Computed values

| Compound | Space group | Functional | Remark | Result |
|---|---|---|---|---|
| lithium hexafluoromanganate(IV) | P-31c | PBE+U | another spin order may be lower | total magnetic moment per formula unit 3.00 μ_B |
| Na2TeCl6 | R-3 | r²SCAN+rVV10 | - | magnetic moment 0.00 μB/formula unit |
| Zr3Ti3W4Se6S14 | P3 | r²SCAN+rVV10 | - | total magnetic moment per formula unit 0.00 μB |
| V3GaSn | Pnma | DFT-PBE | - | total magnetic moment per formula unit 0.00 μB |